| Crystal | Space group | Theory | Remark | Magnetic moment [μB per formula unit] |
|---|---|---|---|---|
| Cs$_{2}$IrF$_{6}$ | P$\bar{3}$m1 | r2SCAN | - | 0.00 |
| Ba$_{4}$Al$_{4}$Si$_{4}$H$_{3}$ | P3m1 | r2SCAN | - | 0.97 |
| ZrVN$_{2}$ | Pmmm | PBE | - | 0.00 |
| YInMn$_{2}$O$_{7}$ | Imma | HSE06 | another spin order may be lower | 6.00 |
| ZnMnP$_{2}$O$_{7}$ | P$\bar{1}$ | r2SCAN+U | - | 0.00 |
| B19 TiPt | Pmma | optB86b-vdW | - | 0.00 |
| B2 ScIr | - | HSE06 | - | 0.00 |
| CuPtF6 | P-31c | PBEsol | another spin order may be lower | 1.00 |
| FeV(BO$_{3}$)$_{2}$ | P2$_{1}$/c | r2SCAN+U | - | 0.00 |
| CsCa$_{3}$Ir | P2$_{1}$/c | r2SCAN | - | 0.00 |
| W$_{4}$Re$_{2}$C$_{5}$ | R3m | r2SCAN | - | 0.00 |
| LaGaGeI | P$\bar{3}$m1 | r2SCAN+D4 | - | 0.00 |